Within DFT-r2SCAN, Ba3InPt8 (space group R3m) is found to have an absorption cross section per unit volume of a small sphere in water from 400 to 700 nm of 14 μm²/μm³ and an absorption cross section per unit volume of a small sphere in water from 700 to 1350 nm of 4.3 μm²/μm³.
Within r2SCAN+rVV10, AgAlMg2Se4 (space group I-42m) is found to have a theoretical density of 4.12 g/cm3, a ΔE vs. competing phases of 10 meV per atom and an E_coh per atom of 3.75 eV/atom.
The (100) surface of HfMoO4 (space group Cmmm) was studied in DFT-r2SCAN, where its vacuum work function equals 5.22 eV.
Within DFT-r2SCAN, Nb2Ru5GaSi2 (space group P4/mbm) is found to have a resistivity–mean free path product along the worst axis of 74.7 ×10⁻¹⁶ Ω m².